Calculated properties

Task: estimate the r2SCAN result for tetragonal Pd<sub>5</sub>InTe in P4/mmm.
Answer: single-crystal elastic constant C11 172 GPa, single-crystal elastic constant C12 111 GPa, single-crystal elastic constant C13 128 GPa, single-crystal elastic constant C33 169 GPa, single-crystal elastic constant C44 57.3 GPa and single-crystal elastic constant C66 43.6 GPa